We ran r²SCAN on ScCoRh2Ga4 intermetallic (R-3m) and found that its modulus of the cobalt nuclear quadrupole coupling e²Qq/h is 3.59 MHz, its highest nuclear quadrupole resonance frequency of cobalt is 0.752 MHz, its principal EFG component V_zz at the Rh site is -0.98 ×10²¹ V/m² and its Rh quadrupolar asymmetry parameter η_Q is 0.30. We ran r²SCAN on ZrTi2Nb intermetallic (P4/mmm) and found that its modulus of the titanium nuclear quadrupole coupling e²Qq/h is 4.50 MHz, its highest nuclear quadrupole resonance frequency of titanium is 0.964 MHz, its principal EFG component V_zz at the Nb site is 6.01 ×10²¹ V/m², its Nb quadrupolar asymmetry parameter η_Q is 0.00, its modulus of the niobium nuclear quadrupole coupling e²Qq/h is 46.5 MHz and its highest nuclear quadrupole resonance frequency of niobium is 7.75 MHz. When the hafnium niobium oxide HfNb3O6 (R-3) is calculated with r²SCAN, the modulus of the niobium nuclear quadrupole coupling e²Qq/h is 39.8 MHz and the highest nuclear quadrupole resonance frequency of niobium is 6.44 MHz. When Rb2Mg2SeS2 (C2/m) is calculated with r²SCAN+rVV10, the modulus of the magnesium nuclear quadrupole coupling e²Qq/h is 3.46 MHz, the highest nuclear quadrupole resonance frequency of magnesium is 0.975 MHz, the principal EFG component V_zz at the Se site is 12.7 ×10²¹ V/m², the Se quadrupolar asymmetry parameter η_Q is 0.81, the principal EFG component V_zz at the S site is -1.94 ×10²¹ V/m² and the S quadrupolar asymmetry parameter η_Q is 0.81. When Rb2NaUBr6 (P21/c) is calculated with r²SCAN+U, the modulus of the sodium nuclear quadrupole coupling e²Qq/h is 0.340 MHz and the highest nuclear quadrupole resonance frequency of sodium is 0.190 MHz. When alpha-ScO(OH) (Pnma) is calculated with r²SCAN, the modulus of the hydrogen nuclear quadrupole coupling e²Qq/h is 0.236 MHz and the highest nuclear quadrupole resonance frequency of hydrogen is 0.178 MHz. When PdAu2Bi intermetallic (Pmmn) is calculated with r²SCAN, the modulus of the bismuth nuclear quadrupole coupling e²Qq/h is 202 MHz and the highest nuclear quadrupole resonance frequency of bismuth is 30.9 MHz. We ran r²SCAN+rVV10 on the cesium uranium zirconium selenide Cs2U2ZrSe6 (C2/m) and found that its modulus of the zirconium nuclear quadrupole coupling e²Qq/h is 3.61 MHz and its highest nuclear quadrupole resonance frequency of zirconium is 1.02 MHz. We ran r²SCAN on Ti8VBi2 intermetallic (C2/m) and found that its modulus of the bismuth nuclear quadrupole coupling e²Qq/h is 122 MHz and its highest nuclear quadrupole resonance frequency of bismuth is 19.3 MHz. We ran r²SCAN+U+rVV10 on Cs4MnSb2Br12 (R-3m) and found that its modulus of the antimony nuclear quadrupole coupling e²Qq/h is 74.9 MHz and its highest nuclear quadrupole resonance frequency of antimony is 22.5 MHz. We ran r²SCAN+U on Na2BiCrF8 (Cmmm) and found that its modulus of the bismuth nuclear quadrupole coupling e²Qq/h is 395 MHz, its highest nuclear quadrupole resonance frequency of bismuth is 61.0 MHz, its principal EFG component V_zz at the Cr site is -6.04 ×10²¹ V/m², its Cr quadrupolar asymmetry parameter η_Q is 0.31, its modulus of the chromium nuclear quadrupole coupling e²Qq/h is 21.9 MHz and its highest nuclear quadrupole resonance frequency of chromium is 11.1 MHz. We ran r²SCAN+rVV10 on the thallium silver zirconium selenide Tl2Ag2ZrSe4 (C2/m) and found that its modulus of the zirconium nuclear quadrupole coupling e²Qq/h is 16.6 MHz and its highest nuclear quadrupole resonance frequency of zirconium is 4.49 MHz.